DFT results

formula, space group, method, remark, result
Ti4TaMo3Al2, P4mm, r²SCAN, -, unit-cell volume (Z = 1) 161.8 Å³; volume per atom 16.18 Å³
SrGa2Sn3, Pmn21, r²SCAN, -, unit cell volume (Z = 4) 666.0 Å³; volume per atom 27.75 Å³
Y3RhSn3, C2/m, r²SCAN, -, cell volume (Z = 4) 700.6 Å³
LaY2S4, Cmcm, r²SCAN, -, unit cell volume 674.0 Å³; number of formula units Z 4; volume per atom 24.07 Å³
HfSbSiSe6, Cm, r²SCAN+rVV10, -, unit cell volume (36 atoms) 1036 Å³; volume per atom 28.78 Å³
Zn2SeTe, R3m, r²SCAN, -, cell volume V (hexagonal axes) 307.4 Å³; number of formula units Z 3
double perovskite Ba2ZnMoO6, -, r²SCAN, -, unit-cell volume (Z = 4) 533.6 Å³
AuCu3-type LaPd3, -, GGA-PBE, -, volume of the unit cell (Z = 1) 75.70 Å³; volume per atom 18.93 Å³
Zn2In2S5, R3m, rVV10, -, cell volume V (hexagonal axes) 618.0 Å³; number of atoms in the cell 27
Zn4In8Se15S, P3m1, r²SCAN, -, unit-cell volume 741.4 Å³; number of formula units Z 1
ZrNi2Si2, I4/mmm, optPBE-vdW, -, unit cell volume (10 atoms) 139.8 Å³
W2Rh2Pt, C2/c, r²SCAN, -, unit cell volume 295.0 Å³; number of formula units Z 4
In3Al2PN3As, Pm, r²SCAN, "doubtful: the cells may differ in a second way, such as a distortion that only some of them made, so their differences needn't come from the stated change", unit cell volume 361.1 Å³; number of atoms in the cell 20
InGaS3, P3c1, r²SCAN+rVV10, -, unit-cell volume (70 atoms) 1596 Å³
Co3Pt4Ga, P4/mmm, r²SCAN, -, conventional cell volume (Z = 1) 109.8 Å³; volume per atom 13.73 Å³
Rb3SbTe4, Cmc21, r²SCAN+rVV10, -, cell volume (Z = 4) 1329 Å³
NiPO4, P3121, r²SCAN, -, unit cell volume (18 atoms) 230.8 Å³; volume per atom 12.82 Å³
Mg2HgZnSe4, Cm, SevenNet-l3i5+D3(BJ) (machine-learned potential), -, volume of the conventional unit cell (16 atoms) 416.0 Å³
Sr2TiHfO6, P4/mmm, PET-OMAD-S+D3(BJ) (machine-learned potential), -, unit cell volume 125.2 Å³; number of formula units Z 1; volume per atom 12.52 Å³
Cs2SnBr6, Fm-3m, GGA-PBE, -, unit cell volume 1424 Å³; number of formula units Z 4
MgSiO3, C2/m, GGA-PBEsol, -, unit-cell volume (20 atoms) 201.5 Å³
Cs4Te5Se, Cm, r²SCAN, -, unit cell volume 929.3 Å³; number of formula units Z 2
Cs4SnPI3, P-6m2, PET-MAD-S 1.6 (machine-learned potential), -, cell volume V 514.4 Å³; number of atoms in the cell 9
CaCu2SiTeSe3, Cm, r²SCAN, -, unit cell volume 384.8 Å³; number of formula units Z 2
Sr2FeO2(BO3), Pnma, r²SCAN, -, unit cell volume (36 atoms) 433.1 Å³
CaY4O6, Cmcm, r²SCAN, -, unit-cell volume 617.3 Å³; number of atoms in the cell 44
Nb2TaMo, Fm-3m, optB88-vdW, -, volume of the conventional unit cell (16 atoms) 280.2 Å³
Y3Ag2Ga, P4/mmm, GGA-PBEsol, -, volume of the unit cell 135.9 Å³; number of atoms in the cell 6
AlSnF5, P21, r²SCAN, -, cell volume V (Z = 2) 188.2 Å³
SrLi2S2, P-3m1, LDA, -, cell volume (Z = 1) 95.27 Å³
Mg4SSeTe2, P3m1, GGA-PBEsol, -, volume of the conventional unit cell 228.2 Å³; number of atoms in the cell 8
Ga3Al2P2Sb3, R3m, r²SCAN, -, volume of the conventional unit cell (hexagonal axes) 759.2 Å³; number of formula units Z 3